Simulation summary

r2SCAN+rVV10 run on triclinic C17H12BrN3O6 (P-1, triclinic) finished: n(C 2p) per atom summed over filled states = 2.7, occupied C 2p band center relative to the valence band maximum = -4.95 eV, n(H 1s) per atom summed over filled states = 0.6, occupied H 1s band center relative to the valence band maximum = -5.61 eV, n(O 2p) per atom summed over filled states = 4.3, occupied O 2p band center relative to the valence band maximum = -4.12 eV
r2SCAN+U run on Ag4FeF8 (C2/m) finished: d ln μ/d ln V of the magnetic moment μ = 0.03, K = 30.0 GPa
HSE06 + spin-orbit coupling run on orthorhombic C2 Ni1 Sr1 (Amm2, orthorhombic), conduction-band electrons finished: thermopower at 300 K for a doping level of 1e+18 cm⁻³ = -559 uV/K, thermopower at 300 K for a doping level of 1e+19 cm⁻³ = -362 uV/K, thermopower at 300 K for a doping level of 1e+20 cm⁻³ = -177 uV/K, thermopower at 300 K for a doping level of 1e+21 cm⁻³ = -60 uV/K
r2SCAN run on tetragonal La1 Mg1 Rh2 (P4/mmm, tetragonal) finished: interband contribution to ε2 at 0.5 eV = 2.3, interband contribution to ε2 at 0.75 eV = 9.0, interband contribution to ε2 at 1 eV = 17, interband contribution to ε2 at 1.25 eV = 23, interband contribution to ε2 at 1.5 eV = 25, interband contribution to ε2 at 2 eV = 27
r2SCAN run on hexagonal In3 Pd1 Si2 Y3 (P-62m, hexagonal) finished: volume = 21.7 Å³/atom
r2SCAN run on Sr3MgSiN4 (Pnna) finished: convex hull distance ΔE_hull = 0.0 meV/atom, atomisation energy per atom = 4.55 eV per atom, mass density = 4.32 g/cm3
r2SCAN + spin-orbit coupling run on Pb2TmSbO6 (R-3), holes finished: maximum PF/τ at 300 K = 18 ×10¹⁰ W/(m K² s), maximum PF/τ at 600 K = 40 ×10¹⁰ W/(m K² s), maximum PF/τ at 900 K = 53 ×10¹⁰ W/(m K² s)
HSE06 run on wurtzite AlN (P63mc), Be on Al's site next to Hf on Al's site (remark: at or just beyond a band edge in HSE06) finished: ε(-/2-) − Ev = 5.94 eV, Ec − ε(-/2-) = -0.34 eV
r2SCAN run on tetragonal Mo4 Rh1 V5 (P4/mmm, tetragonal) finished: V 3d contribution to N(EF) in states per eV per V atom = 0.71, Mo 4d contribution to N(EF) in states per eV per Mo atom = 0.40, Rh 4d contribution to N(EF) in states per eV per Rh atom = 0.72
r2SCAN run on V6WMo (Amm2), Ta substituting for Mo, 1 in 4 finished: a-axis length = 4.321 Å, b = 6.066 Å, cell parameter along the c axis = 8.504 Å, average distance from the dopant site to its 8 nearest neighbors = 2.673 Å, ΔV_atom/V_atom = 0.648 %
r2SCAN run on orthorhombic In9 Pt4 Sc11 (Cmmm, orthorhombic) finished: volume magnetization μ0M = 0.016 T, spin polarization of the density of states at the Fermi level = 1 %
r2SCAN+rVV10 run on trigonal Ba1 S6 U1 Zr1 (P-31c, trigonal) finished: convex hull distance ΔE_hull = 104 meV/atom, atomisation energy per atom = 5.36 eV per atom, mass density = 4.33 g/cm3, formation energy with SOC = -1.747 eV per atom
r2SCAN run on monoclinic Cl3 Nd5 O10 Te2 (C2/m, monoclinic) (remark: has imaginary modes) finished: lowest phonon frequency ω_min (imaginary shown as negative) = -16 cm^-1, maximum phonon frequency = 878 cm^-1, ωLO,max at Γ = 878 cm^-1
r2SCAN+rVV10 run on glassy 41.9Al2O3-52.9SiO2-5.1P2O5 (mol%) (remark: a learned potential made the glass) finished: ρ = 2.61 g/cm3
vdW-DF2 run on Ta3S2 (I4/mmm) finished: lowest ω_opt(Γ) (< 0 if imaginary) = 54.79 cm^-1
r2SCAN+U run on MnAu2F8 (P21/c) finished: modulus of rigidity (G) = 12.0 GPa, Young's modulus = 30.4 GPa, Poisson's ratio (μ) = 0.27, mass density = 6.15 g/cm3, K = 21.3 GPa, universal elastic anisotropy index = 1.5
PBEsol run on LaPt2Ag3 (P6/mmm) finished: bulk elastic modulus = 132 GPa
r2SCAN+rVV10 run on K2PaSe3 (C2/m), at 600 K finished: single-grain lattice thermal conductivity κl (a axis, 100 nm grain) = 1.0 W/mK, lattice thermal conductivity along the b axis within a single 100 nm grain = 0.89 W/mK, lattice thermal conductivity along the c axis within a single 100 nm grain = 0.61 W/mK
HSE06 + spin-orbit coupling run on tetragonal Cr1 Cu2 S4 (I-42m, tetragonal) finished: intrinsic carrier concentration at 600 K = 4.2e+15 cm⁻³, intrinsic carrier concentration at 900 K = 3.7e+17 cm⁻³
r2SCAN run on ScRh4 (I4/m) finished: abs. cross section per particle volume (small sphere in water, 400–700 nm) = 7.8 μm²/μm³, abs. cross section per particle volume (small sphere in water, 700–1350 nm) = 2.3 μm²/μm³
r2SCAN run on tetragonal Nb1 Sb1 Zr1 (I4/mmm, tetragonal) finished: modulus of rigidity (G) = 43 GPa, Young's modulus = 116 GPa
r2SCAN run on tetragonal Hf4 N4 Nb1 (I4/m, tetragonal) finished: modulus of rigidity (G) = 152 GPa, Young's modulus = 380 GPa
PBEsol+D3(BJ) run on monoclinic As4 Au4 Ca3 Sr1 (C2/m, monoclinic) (remark: doubtful: it includes the strain energy of another functional's geometry) finished: excess enthalpy over a mechanical mixture of P63/mmc SrAuAs and P63/mmc CaAuAs = 3.745 meV/atom
r2SCAN run on trigonal O6 Ti2 W1(10-10) surface (P-31m, trigonal), TiO2 termination above WO2 finished: specific surface energy = 1.49 J/m^2